| Compound | Symmetry | Case | Theory | Remark | Result |
|---|---|---|---|---|---|
| Sr2YFeO5 | Cmc21 | at 300 kelvin | r²SCAN+U | - | 50% quantile of the κ_L-weighted phonon frequency distribution 64 1/cm; 90% quantile of the κ_L-weighted phonon frequency distribution 194 1/cm |
| MgZnSi | F-43m | - | r2SCAN | without LO-TO splitting | highest-frequency Γ mode without LO–TO splitting 253 1/cm |
| ScCo2 | Fd-3m | - | r2SCAN | - | largest atomic magnetic moment 1.53 μB; spontaneous magnetization 0.60 T; magnitude of the spin polarization at the Fermi level 61 %; energy by which FM order is favored over the best competing order 72 meV per magnetic atom |
| zinc blende CdS | - | O dopant on a S site (OS), in the growth limit that most favours this defect | r²SCAN with HSE06 band edges | - | formation energy (charge +2, Fermi level at VBM) 1.08 eV; formation energy (charge 0, Fermi level at VBM) 0.50 eV; formation energy (charge -1, Fermi level at VBM) 3.38 eV |
| InGa2N3 | Cmc21 | C dopant on a N site (CN), crystallographic site 4a located at 0, 0.19, 0.59 | r²SCAN with HSE06 band edges | - | (0/−) level relative to the valence band maximum 0.99 eV; (0/−) level's depth below the conduction band minimum 1.17 eV |
| Rb2Zn2H4ClF | I4/mmm | - | r2SCAN | - | ρ 3.901 g cm⁻³; mean nearest-neighbour (NN) spacing 2.257 Å; a-axis lattice constant 5.722 Å; unit-cell edge length c 9.365 Å; average distance from the Zn site to its 5 nearest neighbors 2.064 Å |
| NaCu7Ti2Se8 | F-43m | - | HSE06 | - | average volume per atom 22 Å3/atom |
| In2Se3 | Imm2 | Zr dopant on an In site (ZrIn) | HSE06 | - | (+/0) level relative to the valence band maximum 1.12 eV; (+/0) level's depth below the conduction band minimum 0.01 eV |
| LaBiS3 | P21/m | - | r²SCAN+rVV10 shifted to the HSE06 gap | - | theoretical excess of the optical onset over the energy gap 0.10 eV; optical absorption edge at 10 μm⁻¹ (direct transitions only) 2.75 eV; direct absorption coefficient at 589 nm 1.3 per μm; limiting efficiency of a 0.5-micrometre-thick solar cell based on the direct absorption spectrum 20.5 % |
| TlBe2PuF8 | P-1 | - | r²SCAN+U | - | shortest Be–F distance 1.49 Å; shortest Pu–F distance 2.29 Å; shortest Tl–F distance 2.89 Å |
| RbV(SO4)2 | R-3 | - | r²SCAN + SOC | - | orbital magnetic moment of vanadium with spins along c -0.028 μB; V orbital moment for magnetization along the a axis -0.035 μB |
| SrFe4Si6 | I-42m | - | r2SCAN | - | formation energy -0.1 eV/atom |
| AgRu2 | P63/mmc | - | HSEsol | - | density of states within about 0.2 eV of the Fermi energy 0.657 states/eV per atom |
| Hf2Zr3In3 | Immm | - | r2SCAN | - | average Bader volume per Hf atom 20.6 Å³; average Bader volume per Zr atom 18.7 Å³; average Bader volume per In atom 26.3 Å³ |
| YCoIn5 | P4/mmm | - | r²SCAN+DMFT at 600 K with a fixed double counting, paramagnetic | - | DMFT gap in the paramagnetic phase 0.0 eV; DMFT quasiparticle mass enhancement m*/m_b 1.17; linear specific-heat coefficient γ (DMFT, per f.u.) 6.2 mJ/(mol K²); largest single-axis instantaneous local moment from dynamical mean-field theory 1.38 μB; DMFT long-time local moment along one axis in the paramagnetic state, maximum over sites 0.12 μB |
| Na2MgGeO4 | Pc | CB electrons | HSE06 + SOC | - | thermopower S with 1e+18 carriers/cm³ at 900 K -524 uV/K; thermopower S with 1e+19 carriers/cm³ at 900 K -327 uV/K; thermopower S with 1e+20 carriers/cm³ at 900 K -147 uV/K |